First-principles data

orthorhombic HfMo3 [Immm] was studied in DFT (r2SCAN), where its nearest-neighbour Mo–Mo distance equals 2.71 Å and its distance between the nearest hafnium and molybdenum atoms equals 2.79 Å.

Within DFT (r2SCAN), monoclinic Ga2La4Si5 [P2/m] is found to have a nearest-neighbour Si–Si distance of 2.40 Å, a nearest-neighbour Ga–Ga distance of 2.43 Å and a distance between the nearest lanthanum and silicon atoms of 3.12 Å.

orthorhombic C2La5Si2 [Pbam] was studied in DFT (r2SCAN), where its nearest-neighbour C–C distance equals 1.38 Å, its distance between the nearest lanthanum and carbon atoms equals 2.42 Å and its distance between the nearest lanthanum and silicon atoms equals 3.11 Å.

Within r²SCAN+rVV10, Ba2AtBrF2 [P4mm] is found to have a distance between the nearest barium and fluorine atoms of 2.63 Å, a distance between the nearest barium and bromine atoms of 3.40 Å and a distance between the nearest barium and astatine atoms of 3.64 Å.

Within r²SCAN+rVV10, K3CuCl5 [Ibam] is found to have a distance between the nearest copper and chlorine atoms of 2.23 Å and a distance between the nearest potassium and chlorine atoms of 3.03 Å.

Within r²SCAN+U, triclinic HgK2O12Pu3 [P-1] is found to have a distance between the nearest plutonium and oxygen atoms of 1.76 Å, a distance between the nearest mercury and oxygen atoms of 2.01 Å and a distance between the nearest potassium and oxygen atoms of 2.69 Å.

MoNi14Ga [P4/mmm] was studied in DFT (r2SCAN), where its nearest-neighbour Ni–Ni distance equals 2.46 Å, its distance between the nearest molybdenum and nickel atoms equals 2.50 Å and its distance between the nearest nickel and gallium atoms equals 2.50 Å.

Within DFT (r2SCAN), orthorhombic Ca3Co2Sn7 [Cmmm] is found to have a distance between the nearest cobalt and tin atoms of 2.46 Å and a distance between the nearest calcium and tin atoms of 3.25 Å.

tetragonal Br4Cl2Rb2V [I4/mmm] was studied in r²SCAN+U+rVV10, where its distance between the nearest vanadium and chlorine atoms equals 2.26 Å, its distance between the nearest vanadium and bromine atoms equals 2.52 Å and its distance between the nearest rubidium and bromine atoms equals 3.56 Å.

RbFeAs2O7 [P-1] was studied in r²SCAN+U, where its distance between the nearest arsenic and oxygen atoms equals 1.66 Å, its distance between the nearest iron and oxygen atoms equals 1.99 Å and its distance between the nearest rubidium and oxygen atoms equals 2.89 Å.

Ra2LaCu2CoO7 [Pmmm] was studied in r²SCAN+U, where its distance between the nearest cobalt and oxygen atoms equals 1.79 Å, its distance between the nearest copper and oxygen atoms equals 1.98 Å, its distance between the nearest lanthanum and oxygen atoms equals 2.52 Å and its distance between the nearest radium and oxygen atoms equals 2.83 Å.

Within r²SCAN+rVV10, orthorhombic BaCuLaSe3 [Pnma] is found to have a distance between the nearest copper and selenium atoms of 2.43 Å, a distance between the nearest lanthanum and selenium atoms of 3.03 Å and a distance between the nearest barium and selenium atoms of 3.26 Å.

hexagonal NiSc3Te2Zr3 [P-62m] was studied in DFT (r2SCAN), where its distance between the nearest scandium and nickel atoms equals 2.59 Å and its distance between the nearest zirconium and tellurium atoms equals 2.98 Å.

cubic MnNi3Se4 [P-43m] was studied in DFT (r2SCAN), where its distance between the nearest nickel and selenium atoms equals 2.34 Å and its distance between the nearest manganese and selenium atoms equals 2.38 Å.

Within DFT (r2SCAN), cubic ScB12 (scandium dodecaboride) [Fm-3m] is found to have a nearest-neighbour B–B distance of 1.69 Å and a distance between the nearest scandium and boron atoms of 2.75 Å.

triclinic NZnZr6 [P-1] was studied in DFT (r2SCAN), where its distance between the nearest zirconium and nitrogen atoms equals 2.20 Å and its distance between the nearest zirconium and zinc atoms equals 2.72 Å.